Simulation summary

Calculations on Ni8SbAs2 in C2/m, no. 12 with r2SCAN meta-GGA yield an E_above_hull of 22 meV/atom, a cohesive energy of the solid of 4.30 eV per atom, an electronic DOS g(EF) of 0.44 per eV per atom, a Sommerfeld constant without mass enhancement of 11.6 mJ/(mol K²), a ρ_calc of 9.19 g/cm3 and a formation energy per atom including spin-orbit coupling of -0.162 eV per atom.
With r2SCAN meta-GGA, we obtain for ordered LaNi2Sb1.5As0.5 in P-4m2, no. 115 an E_above_hull of 18 meV/atom, a cohesive energy of the solid of 4.48 eV per atom, an electronic DOS g(EF) of 0.38 per eV per atom, a Sommerfeld constant without mass enhancement of 4.50 mJ/(mol K²), a ρ_calc of 8.11 g/cm3 and a formation energy per atom including spin-orbit coupling of -0.777 eV per atom.
With r2SCAN meta-GGA, we obtain for CaNi3Si2 in P6/mmm an E_above_hull of 21 meV/atom, a cohesive energy of the solid of 4.82 eV per atom, an electronic DOS g(EF) of 0.66 per eV per atom, a Sommerfeld constant without mass enhancement of 9.30 mJ/(mol K²) and a ρ_calc of 5.46 g/cm3.
Calculations on Y2RuPtAl4 in Amm2 with r2SCAN meta-GGA yield an E_above_hull of 62 meV/atom, a cohesive energy of the solid of 5.17 eV per atom, an electronic DOS g(EF) of 0.54 per eV per atom, a Sommerfeld constant without mass enhancement of 10.24 mJ/(mol K²), a ρ_calc of 6.33 g/cm3 and a formation energy per atom including spin-orbit coupling of -0.846 eV per atom.
With r2SCAN meta-GGA, we obtain for Al4FeLu2Ge2 in I4/mmm, no. 139 an E_above_hull of 0.0 meV/atom, a cohesive energy of the solid of 4.48 eV per atom, an electronic DOS g(EF) of 0.37 per eV per atom, a Sommerfeld constant without mass enhancement of 7.92 mJ/(mol K²) and a ρ_calc of 6.84 g/cm3.
With r2SCAN meta-GGA, we obtain for Zr5Sc in Cmmm, no. 65 an E_above_hull of 84 meV/atom, a cohesive energy of the solid of 5.35 eV per atom, an electronic DOS g(EF) of 1.49 per eV per atom, a Sommerfeld constant without mass enhancement of 21.06 mJ/(mol K²) and a ρ_calc of 5.93 g/cm3.
With r2SCAN meta-GGA, we obtain for Sr2Mg2Ag15 in R-3m an E_above_hull of 35 meV/atom, a cohesive energy of the solid of 2.77 eV per atom, an electronic DOS g(EF) of 0.36 per eV per atom, a Sommerfeld constant without mass enhancement of 16.0 mJ/(mol K²) and a ρ_calc of 7.93 g/cm3.
With r2SCAN meta-GGA, we obtain for InLaBa in P4/nmm, no. 129 an E_above_hull of 21 meV/atom, a cohesive energy of the solid of 3.25 eV per atom, an electronic DOS g(EF) of 0.51 per eV per atom, a Sommerfeld constant without mass enhancement of 3.57 mJ/(mol K²) and a ρ_calc of 5.25 g/cm3.
Calculations on PdMgLa in P-62m, no. 189 with r2SCAN meta-GGA yield a CV at 50 K of 35.4 J/(mol K), a CV at 100 K of 56.7 J/(mol K), a CV at 200 K of 69.0 J/(mol K), a CV at 298 K of 72.0 J/(mol K), a CV at 600 K of 74.1 J/(mol K) and a CV at 1000 K of 74.7 J/(mol K).
With r2SCAN+rVV10, we obtain for La2LiTe4 in P21/m, no. 11 an E_above_hull of 59 meV/atom, a cohesive energy of the solid of 4.44 eV per atom, an electronic DOS g(EF) of 0.10 per eV per atom, a Sommerfeld constant without mass enhancement of 1.68 mJ/(mol K²), a ρ_calc of 6.14 g/cm3 and a formation energy per atom including spin-orbit coupling of -1.567 eV per atom.
Calculations on SnAg3Ba3 in C2/m, no. 12 with r2SCAN meta-GGA yield an E_above_hull of 96 meV/atom, a cohesive energy of the solid of 2.95 eV per atom, an electronic DOS g(EF) of 0.50 per eV per atom, a Sommerfeld constant without mass enhancement of 8.19 mJ/(mol K²), a ρ_calc of 5.72 g/cm3 and a formation energy per atom including spin-orbit coupling of -0.378 eV per atom.
With r2SCAN meta-GGA, we obtain for Cu2SrBS4 in I-42m, no. 121 an E_above_hull of 25 meV/atom, a cohesive energy of the solid of 4.35 eV per atom, an electronic DOS g(EF) of 0.45 per eV per atom, a Sommerfeld constant without mass enhancement of 8.40 mJ/(mol K²) and a ρ_calc of 4.19 g/cm3.
Calculations on HfO2-La2O3-ZrO2 glass (molar ratio 65.4:23.5:11.1) with r2SCAN+rVV10 (remark: a learned potential made the glass) yield a vibrational entropy S_vib at 300 K of 2.71 k_B per atom and a vibrational zero-point energy of 60.8 meV/atom.
Calculations on AlAu2LaSi in P4/nmm, no. 129 with r2SCAN meta-GGA yield an E_above_hull of 0.0 meV/atom, a cohesive energy of the solid of 4.61 eV per atom, an electronic DOS g(EF) of 0.35 per eV per atom, a Sommerfeld constant without mass enhancement of 4.15 mJ/(mol K²), a ρ_calc of 9.69 g/cm3 and a formation energy per atom including spin-orbit coupling of -0.834 eV per atom.
Calculations on TaCuBa2S6 in P-3m1, no. 164 with r2SCAN meta-GGA yield an E_above_hull of 85 meV/atom, a cohesive energy of the solid of 4.77 eV per atom, an electronic DOS g(EF) of 0.29 per eV per atom, a Sommerfeld constant without mass enhancement of 6.8 mJ/(mol K²), a ρ_calc of 5.19 g/cm3 and a formation energy per atom including spin-orbit coupling of -1.404 eV per atom.
With r2SCAN+rVV10, we obtain for MoO2Cl2·H2O in Pmn21 a CV at 50 K of 36.8 J/(mol K), a CV at 100 K of 75.2 J/(mol K), a CV at 200 K of 120.8 J/(mol K), a CV at 298 K of 141.6 J/(mol K), a CV at 600 K of 166.4 J/(mol K) and a CV at 1000 K of 177.6 J/(mol K).